Computed values

Within AMSET without the carriers' screening of phonons (r2SCAN's bands fitted to HSE06's, with spin-orbit coupling), CuCd2AlTe4 (I-42m) is found to have a hole mobility at 900 K (AMSET) of 18 cm²/Vs, a p-type PF_max (AMSET, 900 K) of 17.6 μW/(cm K²), a thermoelectric power from AMSET for 10¹⁹ holes/cm³ at 900 K of 441 μV K⁻¹, a p-type zT_max at 900 K for an assumed κ_lat of 0.94, a μh (AMSET, 900 K, second-best axis) of 17 cm²/Vs and a Fröhlich scattering rate for holes in the pristine material at 900 K of 135.1 per ps.